{"compound": "SrBa₂O₃", "space_group": "Immm", "system": "missing O atom, 4j, frac. coords. 0.5 0 0.15", "method": "r2SCAN with HSE06 band edges", "remark": "further charges may be stable", "emission width at 300 K (hole capture at charge +1) [eV]": 0.46}
{"compound": "zinc-blende InP", "system": "Be–vacancy defect pair (Be_In–v_In)", "method": "HSE06", "remark": "Be_In–v_In can rearrange into a lower defect", "metastable transition level above valence band (-1/-2) [eV]": 0.75, "metastable transition level below conduction band (-1/-2) [eV]": 0.60, "metastable transition level above valence band (-2/-3) [eV]": 1.00, "metastable transition level below conduction band (-2/-3) [eV]": 0.35}
{"compound": "YRbFr₂F₆", "space_group": "Fm3̄m", "method": "r2SCAN", "distance to the next valence band [eV]": 0.00}
{"compound": "Ba4Ta2WO12", "space_group": "R3m", "system": "holes", "method": "HSE06+SOC", "Seebeck coefficient at 900 K (doping 1e+18 per cm³) [μV/K]": 851, "Seebeck coefficient at 900 K (doping 1e+19 per cm³) [μV/K]": 653, "Seebeck coefficient at 900 K (doping 1e+20 per cm³) [μV/K]": 454, "Seebeck coefficient at 900 K (doping 1e+21 per cm³) [μV/K]": 255}